## HgZn2Te3 [Imm2], wavelength: 670, thickness: 2500, diameter: 30, bias: 5, gap: HSE06, bands: hse06
a photodiode's simulation (drift-diffusion, with HSE06's gap and carriers and r2SCAN's spectrum) results
photodiode cut-off frequency: 14.77 GHz
QE at 670 nm: 100 %
η × f_3dB: 14.77 GHz
photodiode saturation current density: 1312.0 A/cm²

## Sr3MgTa2O9 [P-3m1]
r²SCAN results
density ρ: 6.84 g/cm3
energy relative to competing phases: 10 meV per atom
atomisation energy per atom: 6.53 eV per atom

## Sc7Fe2Te2 [Imm2]
optPBE-vdW results
magnetic moment: 0.08 μ_B/atom

## Al2ClBr5 [Pm]
G0W0+BSE results
lowest direct exciton binding energy: 1.729 eV
lowest bright exciton energy: 5.895 eV
refractive index at 589 nm including excitonic effects: 1.697

## AgZn3 [Pmm2]
r²SCAN results
bulk modulus: 101 GPa

## Nb2W4Mo3 [P-3m1], neutral W-on-Mo antisite (next to 8 W), 36-atom cell
BLYP results
electronic density of states near the Fermi level (within about 0.4 eV): 0.509 states/eV per atom

## amorphous Ti0.71Nb0.09Te0.2O2.04
r2SCAN+rVV10 results
remark: a learned potential made the glass
clamped-ion relative permittivity: 5.02
static dielectric constant: 25.5

## NaO3 [P21], -0.5% uniaxial strain along [001]
r²SCAN results
lowest ω_opt(Γ) (< 0 if imaginary): 78.76 1/cm